Calculated properties

r2SCAN gives Heusler Co2MnSb (Fm-3m) an absolute value of the spin moment μ_S at the Co site (SOC included) of 1.29 μB, an absolute value of the spin moment μ_S at the Mn site (SOC included) of 3.60 μB and a total spin moment M_spin with spin–orbit coupling (SOC) of 6.00 μB per formula unit. r2SCAN gives TiTa3 (Fm-3m) an absolute value of the spin moment μ_S at the Ti site (SOC included) of 0.75 μB, an absolute value of the spin moment μ_S at the Ta site (SOC included) of 0.17 μB and a total spin moment M_spin with spin–orbit coupling (SOC) of 1.15 μB per formula unit. r²SCAN+U predicts that Tl3NpI8 (C222) has an absolute value of the spin moment μ_S at the Np site (SOC included) of 3.04 μB and a total spin moment M_spin with spin–orbit coupling (SOC) of 2.90 μB per formula unit. r2SCAN gives K2Na3OsO6 (C2/m) an absolute value of the spin moment μ_S at the Os site (SOC included) of 0.36 μB. r²SCAN+rVV10 predicts that tetragonal Na2CuSnSe4 (#82) has an absolute value of the spin moment μ_S at the Cu site (SOC included) of 0.37 μB and a total spin moment M_spin with spin–orbit coupling (SOC) of 0.99 μB per formula unit. r2SCAN predicts that AmHg2Cd (Fm-3m) has an absolute value of the spin moment μ_S at the Am site (SOC included) of 6.30 μB. r²SCAN+U predicts that rhombohedral Mn3WO6 (#146) has an absolute value of the spin moment μ_S at the Mn site (SOC included) of 4.14 μB and a total spin moment M_spin with spin–orbit coupling (SOC) of 5.00 μB per formula unit. r2SCAN predicts that orthorhombic Ni2Pd2Pt (#71) has an absolute value of the spin moment μ_S at the Ni site (SOC included) of 0.99 μB, an absolute value of the spin moment μ_S at the Pd site (SOC included) of 0.30 μB, an absolute value of the spin moment μ_S at the Pt site (SOC included) of 0.43 μB and a total spin moment M_spin with spin–orbit coupling (SOC) of 2.82 μB per formula unit. r2SCAN predicts that tetragonal Ta4NbCr (#123) has an absolute value of the spin moment μ_S at the Cr site (SOC included) of 0.94 μB and a total spin moment M_spin with spin–orbit coupling (SOC) of 0.82 μB per formula unit. r2SCAN gives tetragonal TlCuMnS2 (#119) an absolute value of the spin moment μ_S at the Mn site (SOC included) of 3.92 μB. r2SCAN gives tetragonal CrNi15Sb4 (#123) an absolute value of the spin moment μ_S at the Cr site (SOC included) of 2.66 μB and a total spin moment M_spin with spin–orbit coupling (SOC) of 4.16 μB per formula unit. r2SCAN predicts that rhombohedral Na4Cd3PuO8 (#166) has an absolute value of the spin moment μ_S at the Pu site (SOC included) of 1.90 μB and a total spin moment M_spin with spin–orbit coupling (SOC) of 1.79 μB per formula unit. r²SCAN+U predicts that monoclinic Cs2InPuBr6 (#14) has an absolute value of the spin moment μ_S at the Pu site (SOC included) of 4.64 μB. r²SCAN+U predicts that monoclinic Rb2NpO2Br4 (#12) has an absolute value of the spin moment μ_S at the Np site (SOC included) of 0.75 μB. r²SCAN+U predicts that monoclinic NaUO(PO4) (#15) has an absolute value of the spin moment μ_S at the U site (SOC included) of 1.55 μB. r²SCAN+U+rVV10 predicts that orthorhombic Na4LiVI8 (#65) has an absolute value of the spin moment μ_S at the V site (SOC included) of 2.06 μB. r²SCAN+U gives trigonal PbCrAsO6 (#149) an absolute value of the spin moment μ_S at the Cr site (SOC included) of 1.15 μB. r2SCAN gives monoclinic SnV4Se8 (#12) an absolute value of the spin moment μ_S at the V site (SOC included) of 1.71 μB. r2SCAN gives monoclinic Yb2AmSbO6 (#14) an absolute value of the spin moment μ_S at the Yb site (SOC included) of 0.22 μB, an absolute value of the spin moment μ_S at the Am site (SOC included) of 5.59 μB and a total spin moment M_spin with spin–orbit coupling (SOC) of 6.04 μB per formula unit. r²SCAN+U predicts that trigonal Cs3Ag2PuCl9 (#164) has an absolute value of the spin moment μ_S at the Pu site (SOC included) of 4.08 μB and a total spin moment M_spin with spin–orbit coupling (SOC) of 3.86 μB per formula unit. r2SCAN predicts that orthorhombic BiCmS3 (#62) has a Cm-site μ_spin magnitude (incl. SO coupling) of 6.48 μB. r²SCAN+rVV10 gives KLaUS4 (Imma) an absolute value of the spin moment μ_S at the U site (SOC included) of 1.80 μB. r²SCAN+rVV10 gives orthorhombic LaMnInTe3 (#63) an absolute value of the spin moment μ_S at the Mn site (SOC included) of 4.27 μB. r²SCAN+rVV10 gives orthorhombic La2Pa2Se7 (#44) an absolute value of the spin moment μ_S at the Pa site (SOC included) of 0.72 μB and a total spin moment M_spin with spin–orbit coupling (SOC) of 1.79 μB per formula unit. r2SCAN gives monoclinic Fe2Pd5Au2 (#12) an absolute value of the spin moment μ_S at the Fe site (SOC included) of 3.49 μB, an absolute value of the spin moment μ_S at the Pd site (SOC included) of 0.25 μB and a total spin moment M_spin with spin–orbit coupling (SOC) of 8.06 μB per formula unit. r²SCAN+rVV10 predicts that monoclinic Tl3Bi2CrTe6 (#12) has an absolute value of the spin moment μ_S at the Cr site (SOC included) of 3.25 μB and a total spin moment M_spin with spin–orbit coupling (SOC) of 2.99 μB per formula unit. r²SCAN+rVV10 predicts that orthorhombic KAuPaTe3 (#63) has an absolute value of the spin moment μ_S at the Pa site (SOC included) of 0.98 μB. r2SCAN gives hexagonal Co2Ta9S6 (#189) an absolute value of the spin moment μ_S at the Co site (SOC included) of 0.95 μB. r2SCAN predicts that Gd3ReO7 (Cmcm) has an absolute value of the spin moment μ_S at the Gd site (SOC included) of 6.81 μB, an absolute value of the spin moment μ_S at the Re site (SOC included) of 0.79 μB and a total spin moment M_spin with spin–orbit coupling (SOC) of 0.05 μB per formula unit. r2SCAN gives rhombohedral Am6VO12 (#148) an absolute value of the spin moment μ_S at the Am site (SOC included) of 4.92 μB, an absolute value of the spin moment μ_S at the V site (SOC included) of 0.75 μB and a total spin moment M_spin with spin–orbit coupling (SOC) of 34.00 μB per formula unit. r²SCAN+rVV10 gives monoclinic In2AlCrTe6 (#15) an absolute value of the spin moment μ_S at the Cr site (SOC included) of 3.22 μB. r²SCAN+rVV10 predicts that monoclinic Cm4BCl5 (#12) has a Cm-site μ_spin magnitude (incl. SO coupling) of 6.50 μB and an absolute value of the spin moment μ_S at the B site (SOC included) of 0.27 μB.